DFT results

- AuCa$_{4}$Pd (Pmn2$_{1}$): r²SCAN magnetic moment 0.00 μB per formula unit